trigonal TeP2O6ClF (P3) by r2SCAN+D3(BJ) => unit cell volume (11 atoms) 175.4 Å³, volume per atom 15.95 Å³
cubic AuAgIn (F-43m) by HSE => unit cell volume (12 atoms) 271.8 Å³
ThRu3B2 (P6/mmm) by r²SCAN => unit cell volume 81.00 Å³, number of atoms in the cell 6
monoclinic Pb2BiAsS6 (C2/m) by PET-OMat-S (machine-learned potential) => unit cell volume (Z = 2) 500.9 Å³, volume per atom 25.05 Å³
orthorhombic MgPtTiO4 (Imma) by GGA-PBEsol => unit cell volume 331.8 Å³, number of formula units Z 4
Hf2TaFe (Fmmm) by GGA-PBEsol (remark: doubtful: it relaxed to a cell whose proportions differ from the given one's by over 8%) => unit cell volume (32 atoms) 550.4 Å³
cubic ZrRuTe (F-43m) by HSE => unit cell volume 244.4 Å³, number of atoms in the cell 12
Ti3SiC4 (P-6m2) by GFN1-xTB (tight binding) => unit cell volume 85.69 Å³, number of atoms in the cell 8
tetragonal LaTeF (P4/nmm) by GGA-PBEsol => unit cell volume 136.3 Å³, number of atoms in the cell 6, volume per atom 22.72 Å³
tetragonal Cu2Bi2O2SSe (P4mm) by rVV10 => unit cell volume (8 atoms) 140.1 Å³, volume per atom 17.52 Å³
monoclinic AlBN2 (Pm) by rev-vdW-DF2 => unit cell volume (4 atoms) 38.11 Å³
monoclinic Pb2GeSi (C2/m) by GGA-PBE => unit cell volume 509.0 Å³, number of atoms in the cell 16, volume per atom 31.81 Å³
tetragonal BaReBi2 (I-4m2) by GGA-PBE => unit cell volume 493.3 Å³, number of formula units Z 4
tetragonal SnAs (I4mm) by PET-OMat-S (machine-learned potential) => unit cell volume (Z = 2) 103.0 Å³
NaCl-type SrSe by r2SCAN+rVV10 => unit cell volume 243.3 Å³, number of atoms in the cell 8, volume per atom 30.41 Å³
tetragonal SrLa2Se2F4 (I4/mmm) by r2SCAN+SOC => unit cell volume 344.9 Å³, number of formula units Z 2